Calculated properties

## Ti₆MnRh₅ (Cmmm, No. 65)
r2SCAN results
atomic volume: 14.4 Å3/atom

## Cs₂IF (P4/nmm, No. 129)
r2SCAN+rVV10 results
atomic volume: 40.5 Å3/atom